amorphous Y2O3, Sr on Y's site | HSE06 hybrid DFT (remark: this method failed its lab check; a learned potential made the glass) | std. dev. of the 0/-1 charge transition level (above VBM, over sites) 0.35 eV
melt-quenched amorphous ScO (atomic ratio Sc:O = 40:60), point defect N(i) | HSE06 hybrid DFT (remark: this method failed its lab check; a learned potential made the glass) | std. dev. of the +1/0 charge transition level (above VBM, over sites) 0.49 eV | std. dev. of the 0/-1 charge transition level (above VBM, over sites) 0.26 eV | std. dev. of the -1/-2 charge transition level (above VBM, over sites) 0.35 eV | std. dev. of the -2/-3 charge transition level (above VBM, over sites) 0.33 eV | std. dev. of the +1/-1 charge transition level (above VBM, over sites) 0.35 eV | std. dev. of the -1/-3 charge transition level (above VBM, over sites) 0.21 eV
melt-quenched amorphous SnO (atomic ratio Sn:O = 33.3:66.7), point defect Ge(Sn) | HSE06 hybrid DFT (remark: this method failed its lab check; a learned potential made the glass; the carrier often lies away from the defect) | std. dev. of the +1/0 charge transition level (above VBM, over sites) 0.15 eV
melt-quenched amorphous TaO (atomic ratio Ta:O = 28.6:71.4), point defect Bi(Ta) | HSE06 hybrid DFT (remark: this method failed its lab check; a learned potential made the glass; often metastable) | std. dev. of the -2/-3 charge transition level (above VBM, over sites) 0.20 eV
amorphous LaAlO3, Ge on Al's site | HSE06 hybrid DFT (remark: this method failed its lab check; a learned potential made the glass) | std. dev. of the +1/0 charge transition level (above VBM, over sites) 0.26 eV | std. dev. of the 0/-1 charge transition level (above VBM, over sites) 0.32 eV | std. dev. of the +1/-1 charge transition level (above VBM, over sites) 0.25 eV
melt-quenched amorphous AlSiO (atomic ratio Al:Si:O = 25:12.5:62.5), point defect Hf(Al) | HSE06 hybrid DFT (remark: this method failed its lab check; a learned potential made the glass; HSE06 spreads holes too much in silica) | std. dev. of the +1/0 charge transition level (above VBM, over sites) 0.47 eV | std. dev. of the 0/-1 charge transition level (above VBM, over sites) 0.80 eV | std. dev. of the +1/-1 charge transition level (above VBM, over sites) 0.39 eV
melt-quenched amorphous GeO (atomic ratio Ge:O = 33.3:66.7), point defect Ti(Ge) | HSE06 hybrid DFT (remark: this method failed its lab check; a learned potential made the glass) | std. dev. of the +1/0 charge transition level (above VBM, over sites) 0.26 eV | std. dev. of the -1/-2 charge transition level (above VBM, over sites) 1.18 eV
amorphous Si2N2O, interstitial F | HSE06 hybrid DFT (remark: this method failed its lab check in oxides; a learned potential made the glass; the carrier often lies away from the defect) | std. dev. of the 0/-1 charge transition level (above VBM, over sites) 0.29 eV
amorphous InGaZnO4, Se on In's site | HSE06 hybrid DFT (remark: this method failed its lab check; a learned potential made the glass; often metastable) | std. dev. of the +1/0 charge transition level (above VBM, over sites) 0.31 eV
melt-quenched amorphous SiO (atomic ratio Si:O = 33.3:66.7), electrons trapped by the film itself | HSE06 hybrid DFT (remark: this method failed its lab check; a learned potential made the glass; HSE06 spreads holes too much in silica; often metastable) | std. dev. of the 0/-1 charge transition level (above VBM, over sites) 0.20 eV
melt-quenched amorphous ZnSnO (atomic ratio Zn:Sn:O = 20:20:60), point defect Ti(Sn) | HSE06 hybrid DFT (remark: this method failed its lab check; a learned potential made the glass; only 2 of 6 sites gave a value) | std. dev. of the 0/-1 charge transition level (above VBM, over sites) 0.06 eV
melt-quenched amorphous GaO (atomic ratio Ga:O = 40:60), point defect Va(O) | HSE06 hybrid DFT (remark: this method failed its lab check; a learned potential made the glass) | std. dev. of the +2/+1 charge transition level (above VBM, over sites) 0.61 eV | std. dev. of the +1/0 charge transition level (above VBM, over sites) 0.41 eV | std. dev. of the +2/0 charge transition level (above VBM, over sites) 0.48 eV
amorphous ZrO2, Pb on Zr's site | HSE06 hybrid DFT (remark: this method failed its lab check; a learned potential made the glass) | std. dev. of the 0/-1 charge transition level (above VBM, over sites) 0.29 eV | std. dev. of the -1/-2 charge transition level (above VBM, over sites) 0.20 eV | std. dev. of the 0/-2 charge transition level (above VBM, over sites) 0.24 eV
melt-quenched amorphous WO (atomic ratio W:O = 25:75), point defect N(O) | HSE06 hybrid DFT (remark: this method failed its lab check; a learned potential made the glass) | std. dev. of the +1/0 charge transition level (above VBM, over sites) 0.41 eV | std. dev. of the 0/-1 charge transition level (above VBM, over sites) 0.38 eV | std. dev. of the +1/-1 charge transition level (above VBM, over sites) 0.32 eV
melt-quenched amorphous LaO (atomic ratio La:O = 40:60), point defect Zr(La) | HSE06 hybrid DFT (remark: this method failed its lab check; a learned potential made the glass; the carrier often lies away from the defect) | std. dev. of the +1/0 charge transition level (above VBM, over sites) 0.31 eV | std. dev. of the 0/-1 charge transition level (above VBM, over sites) 0.15 eV | std. dev. of the +1/-1 charge transition level (above VBM, over sites) 0.17 eV